r²SCAN gives SbAs (#198) a cell volume V of 235.0 Å³ and a number of formula units Z of 4.
r2SCAN+rVV10 predicts that Rh5Bi8 (C2/m) has a cell volume V (26 atoms) of 614.6 Å³.
HSEsol gives Re$_{2}$CoSn$_{3}$ (#65) a cell volume V (12 atoms) of 223.5 Å³.
r2SCAN+SOC gives Ni$_{2}$In$_{3}$ (#164) a cell volume V (5 atoms) of 87.93 Å³ and a volume per atom of 17.59 Å³.
r2SCAN+SOC predicts that PbSnS$_{2}$ (#166) has a cell volume V (hexagonal axes, Z = 3) of 305.1 Å³.
r²SCAN gives TaMnGe (P-62m) a cell volume V (Z = 3) of 134.8 Å³ and a volume per atom of 14.98 Å³.
r²SCAN predicts that AgCuGa2O4 (P-6m2) has a cell volume V (8 atoms) of 91.84 Å³.
GGA-PBEsol predicts that Cu$_{4}$Sn (#87) has a cell volume V of 132.8 Å³ and a number of atoms in the cell of 10.
r²SCAN gives Cs$_{2}$ScAlC$_{4}$O$_{12}$ (#2) a cell volume V (Z = 1) of 280.6 Å³.
r2SCAN+rVV10 gives CsBa$_{2}$As$_{5}$ (#36) a cell volume V of 1005 Å³ and a number of formula units Z of 4.
GGA-PBEsol predicts that FeCo$_{2}$MnNi$_{4}$ (#115) has a cell volume V (Z = 1) of 85.11 Å³ and a volume per atom of 10.64 Å³.
r²SCAN predicts that LaRh2Ge2 (I4/mmm) has a cell volume V of 187.0 Å³, a number of formula units Z of 2 and a volume per atom of 18.70 Å³.
PET-OMAD-S (machine-learned potential) predicts that SrPb3 (R-3m) has a cell volume V (hexagonal axes) of 1102 Å³ and a number of formula units Z of 9.
DFT-LDA gives Na$_{2}$YAgI$_{2}$Br$_{4}$ (#1) a cell volume V (Z = 1) of 307.2 Å³.
r2SCAN0 gives LiSrAl$_{3}$N$_{4}$ (#2) a cell volume V of 406.8 Å³, a number of atoms in the cell of 36 and a volume per atom of 11.30 Å³.
HSEsol predicts that Nb$_{6}$WZn (#139) has a cell volume V of 269.5 Å³ and a number of atoms in the cell of 16.
HSE gives ZnGaZrN$_{3}$ (#186) a cell volume V of 143.6 Å³ and a number of atoms in the cell of 12.
GGA-PBE gives LaYSc$_{2}$O$_{6}$ (#164) a cell volume V of 145.2 Å³, a number of atoms in the cell of 10 and a volume per atom of 14.52 Å³.
r2SCAN+rVV10 predicts that BaBiF$_{5}$ (#14) has a cell volume V (28 atoms) of 445.2 Å³ and a volume per atom of 15.90 Å³.
Stillinger-Weber (force field) predicts that Hg$_{4}$TeSe$_{3}$ (#215) has a cell volume V of 235.8 Å³ and a number of atoms in the cell of 8.
r²SCAN predicts that LuFCl$_{2}$ (#15) has a cell volume V of 311.9 Å³ and a number of atoms in the cell of 16.
r2SCAN+D4 predicts that Th3C2Bi2 (R-3m) has a cell volume V (hexagonal axes) of 542.6 Å³, a number of formula units Z of 3 and a volume per atom of 25.84 Å³.
r²SCAN predicts that Cu4ZnFeGe2S8 (Amm2) has a cell volume V (32 atoms) of 590.7 Å³ and a volume per atom of 18.46 Å³.
r2SCAN+rVV10 gives C$_{14}$H$_{14}$CuN$_{8}$O$_{12}$ (#2) a cell volume V of 461.6 Å³ and a number of formula units Z of 1.
PET-OMat-S (machine-learned potential) predicts that MoAu7 (P-6m2) has a cell volume V (Z = 1) of 142.5 Å³ and a volume per atom of 17.81 Å³.
r²SCAN gives MgAgAuIn (#216) a cell volume V (16 atoms) of 297.3 Å³ and a volume per atom of 18.58 Å³.
r²SCAN predicts that TaIr$_{2}$ (#65) has a cell volume V (12 atoms) of 183.5 Å³ and a volume per atom of 15.29 Å³.
r²SCAN predicts that RuPd3Ge4 (Pm) has a cell volume V (Z = 1) of 125.6 Å³.
AM05 predicts that Cs$_{4}$Cu$_{3}$Ag (#25) has a cell volume V of 316.6 Å³, a number of formula units Z of 1 and a volume per atom of 39.58 Å³.
r²SCAN predicts that PrTa3O9 (P21/m) has a cell volume V (26 atoms) of 338.0 Å³ and a volume per atom of 13.00 Å³.
GGA-PBE gives LaRu4B4 (P42/n) a cell volume V (18 atoms) of 230.4 Å³.
r²SCAN predicts that ZrMo$_{2}$ Laves phase has a cell volume V (24 atoms) of 438.5 Å³.